Calculated properties

We ran GGA-PBEsol on Pb8Se3STe4 (I4/mmm) (remark: doubtful: the cell and its end members may not have kept one structure) and found that its enthalpy of mixing ΔH_mix from the P4/mmm end members Pb2SeTe and Pb2STe is -0.598 meV atom⁻¹.